DFT results

crystal	space group	system	theory	result
stannite Cu2CdSiTe4	I-42m	at 600 K	r2SCAN+rVV10	median mean free path of heat-carrying phonons 53 nm; median speed of heat-carrying phonons 1.9 km s⁻¹; κ-weighted median phonon relaxation time 22 ps
orthorhombic BrF	P2_12_12_1	-	diffusion Monte Carlo on cohesion (with LDA's fixed nodes, against r2SCAN+rVV10)	cohesive energy correction ΔE_coh from diffusion quantum Monte Carlo -0.26 eV/atom
tetragonal InGaAl8N10	P4/m	-	revPBE0	calculated band-gap energy 4.98 eV
orthorhombic SrScInO4	Cmc2_1	-	HSE06 hybrid DFT	calculated band-gap energy 4.80 eV
Ge4TeSe3	Pmn21	-	HSEsol	magnetization M 0.00 μ_B/atom
monoclinic Cs6HCl3F2	C2/m	-	r2SCAN+rVV10	me* along a 0.65 m_e; b-axis electron effective mass 0.65 m_e; electron effective mass perpendicular to the ab plane 0.85 m_e
rhombohedral RbBe2VF8	R-3	-	r2SCAN+U	Curie temperature TC 0.22 K; magnetic ordering temperature in the mean-field approximation 0.45 K; ΘCW 0.45 K; energy width of the spin-wave spectrum 0.18 meV
monoclinic Ag2Al2TeSe3	C2	-	r2SCAN and r2SCAN+rVV10	maximum polar-mode LO frequency ωLO 382 cm-1
monoclinic Y6P2TeS3	C2/m	-	r2SCAN meta-GGA	visible light transmittance of a 10 nm film 78 %; width of the hyperbolic frequency range 0.00 eV; mean imaginary dielectric constant ε₂ due to interband transitions at wavelengths of 800 to 2500 nm 20
orthorhombic Mo2C	-	+1.5% biaxial strain in the (100) plane, other dimensions held	HISS	N(E) within ~0.4 eV of EF 0.401 states/eV per atom; elastic strain energy 12.72 meV per atom; average in-plane stress (tensile positive) 10.91 GPa
monoclinic NiCuSb4	P2_1/c	-	r2SCAN meta-GGA	mean imaginary dielectric constant ε₂ due to interband transitions at wavelengths of 800 to 2500 nm 51
BiOBr(001) on a NaYS2(10-14) substrate	-	-	r2SCAN+rVV10	W_sep 0.445 J m-2; shortest nearest-neighbour distance across the interface 2.97 Å; dipole-induced potential shift at the interface 0.0418 eV
NH4TiOF3	Pma2	-	r2SCAN+rVV10	occupation n_2p per N atom 4.2; centre of gravity of the occupied N 2p states with respect to the top of the valence band -6.79 eV; occupation n_1s per H atom 0.4; centre of gravity of the occupied H 1s states with respect to the top of the valence band -6.82 eV; occupation n_3d per Ti atom 1.8; centre of gravity of the occupied Ti 3d states with respect to the top of the valence band -3.16 eV
tetragonal ordered ZnTe0.5Se0.5	P-4m2	-	r2SCAN+rVV10	bulk modulus B 59 GPa
orthorhombic CsPbBr3(101)	-	outermost layer Br, subsurface Cs	r2SCAN+rVV10	calculated surface band gap 3.24 eV
Li2AgAs	P63/mmc	-	HSE06 hybrid DFT	calculated band-gap energy 0.00 eV